Calculated properties

## Ag3PdCu2Sn2 (Amm2)
r2SCAN results
cell volume (16 atoms): 268.6 Å³

## Nb2ZrC3 (P-3m1)
PBE results
unit-cell volume (6 atoms): 70.53 Å³
volume per atom: 11.76 Å³

## Zr2CSb (P63/mmc)
MS1 results
unit cell volume: 142.8 Å³
number of atoms in the cell: 8
volume per atom: 17.85 Å³

## In3Ga2As2Sb3 (R3m)
GAM results
conventional cell volume (hexagonal axes): 982.2 Å³
number of formula units Z: 3
volume per atom: 32.74 Å³

## CsCl-type TmCd
PBEsol results
unit-cell volume (2 atoms): 47.90 Å³

## Zn3InGaN4 (P63mc)
r2SCAN results
unit cell volume: 225.5 Å³
number of formula units Z: 2

## Ba2PtAuBi6 (Fm-3m)
r2SCAN+rVV10 results
unit cell volume: 1376 Å³
number of formula units Z: 4

## Ba2STe (P4/mmm)
PET-OMAD-S+D3(BJ) (machine-learned potential) results
cell volume V: 143.1 Å³
number of atoms in the cell: 4
volume per atom: 35.78 Å³